First-principles data

triclinic LiCaCu$_2$Cl$_6$ (No. 2) by r²SCAN+U -> unit cell volume (20 atoms) 456.8 Å³
monoclinic CoPt$_2$Si$_3$ (No. 11) by BEEF-vdW -> cell volume 164.3 Å³, number of formula units Z 2
trigonal GaB$_2$NSb$_2$ (No. 156) by SevenNet-0 (machine-learned potential) -> volume of the unit cell 101.5 Å³, number of formula units Z 1
tetragonal ZrTi$_2$ZnIn$_2$ (No. 139) by PET-OMat-S (machine-learned potential) -> unit-cell volume (24 atoms) 457.3 Å³
tetragonal B$_2$AsP (No. 115) by PBEsol+D3(BJ) -> unit cell volume (4 atoms) 49.09 Å³, volume per atom 12.27 Å³
monoclinic LuAlTa$_2$O$_8$ (No. 10) by GGA-PBEsol -> unit cell volume (12 atoms) 137.4 Å³
orthorhombic Rh$_2$Te$_3$ (No. 60) by GGA-PBE -> unit cell volume 454.6 Å³, number of atoms in the cell 20
β-quartz GeO$_2$ by SevenNet-l3i5 (machine-learned potential) -> volume of the conventional unit cell 151.0 Å³, number of formula units Z 3
monoclinic CuCd$_2$GaSe$_2$S$_2$ (No. 8) by r²SCAN+rVV10 -> conventional cell volume 368.6 Å³, number of atoms in the cell 16
hexagonal TiCo$_6$Si$_6$ (No. 191) by GGA-PBEsol -> unit-cell volume 147.9 Å³, number of formula units Z 1
tetragonal Ca$_4$Bi$_2$O (No. 139) by r²SCAN+rVV10 -> conventional cell volume (14 atoms) 365.3 Å³
hexagonal BaAuIn (No. 187) by HSE -> cell volume V 94.14 Å³, number of atoms in the cell 3